Ga2O3 (Ia-3) by DFT-HSE06 -> unit cell volume (80 atoms) 794.4 Å³, volume per atom 9.930 Å³